First-principles data

Compound; Symmetry; Theory; Remark; Result
InMn2NaTe4; I-42m; PBE+U; -; total magnetic moment per formula unit 0.00 μB
Pt3Ir2Gd; P6/mmm; r2SCAN meta-GGA; -; total magnetic moment 6.92 μB/formula unit
FeSc3O; Pm-3m; HSE06 hybrid DFT; another spin order may be lower; magnetic moment 1.30 μB/formula unit
MnPt6Cu; Fm-3m; r2SCAN meta-GGA; -; net magnetic moment 0.00 μB/formula unit
Ir4Mo2NbTaSi4; Pm; RPBE; another spin order may be lower; total spin moment 0.78 μB per formula unit
SnBa2; P6_3/mmc; r2SCAN meta-GGA; -; magnetic moment per formula unit 0.00 μB
Y2NiGa3; P3m1; r2SCAN meta-GGA; -; magnetic moment 0.00 μB/formula unit
BHS; P3m1; r2SCAN meta-GGA; -; magnetic moment per formula unit 0.00 μB
zinc blende InAs; -; r2SCAN+rVV10; -; magnetic moment 0.00 μB/formula unit
Y2LiNa2B3N6; Pn-3m; r2SCAN meta-GGA; -; net magnetic moment 0.00 μB/formula unit
perovskite CrInO3; -; r2SCAN+U; -; net magnetic moment 0.00 μB per formula unit
BeThAsN; R-3m; HSE06+D3; -; magnetic moment 0.00 μB/formula unit
VRb2OF5; Cmcm; r2SCAN meta-GGA; -; net magnetic moment 0.01 μB per formula unit
rhombohedral TiBaO3; -; r2SCANh; -; total magnetic moment per formula unit 0.00 μB
GaDy3O6; Cmc2_1; HSE06 hybrid DFT; 4f moments left out; magnetic moment per formula unit 0.00 μB
CuGeAsS; Pca21; HSE06 hybrid DFT; -; magnetic moment 0.00 μB per formula unit